DFT results

Rh2RuNi2 in P-3m1 / r2SCAN meta-GGA / 450 nm reflectance: 75 % / 550 nm reflectance: 78 % / 633 nm reflectance: 79 % / 650 nm reflectance: 80 %
BiS2 (bismuth disulfide) in P21, (1 0 1) surface, S-terminated, with Bi beneath / r²SCAN+rVV10 / mean of the two principal surface stresses (tension positive): -0.1 N/m
Zn0.1875Cd0.8125Se/Zn0.375Cd0.25Mg0.375Se on a (001) CdS0.125Se0.875 substrate / HSE06 with spin–orbit coupling / conduction band offset (Zn0.375Cd0.25Mg0.375Se relative to Zn0.1875Cd0.8125Se): 0.545 eV / valence band offset (Zn0.1875Cd0.8125Se relative to Zn0.375Cd0.25Mg0.375Se): 0.171 eV / computed band gap Eg of Zn0.1875Cd0.8125Se: 1.46 eV / computed band gap Eg of Zn0.375Cd0.25Mg0.375Se: 2.18 eV
W3ZnK4O12 in P-1 / r2SCAN meta-GGA / zz component of the Zn electric-field-gradient tensor in its principal axis system: -5.80 ×10²¹ V/m² / zinc electric field gradient (EFG) asymmetry parameter: 0.10 / Zn quadrupolar coupling constant CQ (absolute value): 17.1 MHz / highest-frequency Zn NQR line: 5.12 MHz
Al4V2Hf in I4/mmm / HSE03+SOC / frequency of the lowest Γ-point optical mode (negative values denote imaginary frequencies): 99.59 cm^-1
GeS (germanium monosulfide) in P21/m, self-trapped hole (STH) / r²SCAN+rVV10 (remark: The perfect crystal gains by a distortion that a defect or a carrier set off in another calculation, so it is probably unstable at 0 K, and these numbers are for the undistorted form; no self-trapped carrier was found) / polaron self-trapping energy: 0.00 eV
Ru32Mg31AsP32 in Cm / r2SCAN meta-GGA / mass per unit volume: 5.99 g/cc / E_hull (compound itself excluded from the hull): 24 meV atom⁻¹ / cohesive energy: 4.49 eV atom⁻¹ / N(EF): 0.39 per eV per atom
IrRuF6 in P312 / r2SCAN meta-GGA / critical temperature for antiferromagnetic order: 6.1 K / magnetic transition temperature (MFA): 12 K / Curie–Weiss θ: -5.3 K / magnon bandwidth W: 6.9 meV / maximum magnon velocity: 3.0 km/s / minimum spin-wave velocity: 1.2 km/s
NpIn2Br6 in P21/c / r²SCAN+rVV10 shifted to the HSE06 gap / computed absorption edge offset above Eg: 0.13 eV / optical absorption edge at 10 μm⁻¹ (direct transitions only): 3.54 eV / direct-transition absorption coefficient α(589 nm): 1.6 per μm / limiting efficiency of a 0.5-micrometre-thick solar cell based on the direct absorption spectrum: 19.5 %
Mo6LuS8 in R-3 / PBEsol+DMFT at 600 K with a fixed double counting / magnetic-ion contribution to the states at the poorer edge of the DMFT gap (0 if there is no gap or a wide band sets it): 0.00 %
NiFeZr6 in Amm2 / r2SCAN meta-GGA / critical temperature for antiferromagnetic order: 332 K / magnetic transition temperature (MFA): 497 K / Curie–Weiss θ: 217 K / magnon bandwidth W: 316 meV / maximum magnon velocity: 79 km/s / minimum spin-wave velocity: 33 km/s
In2CoLa5 in Pbam / r2SCAN meta-GGA / ⟨q_Bader⟩(La): 1.04 e / ⟨q_Bader⟩(Co): -1.79 e / ⟨q_Bader⟩(In): -1.70 e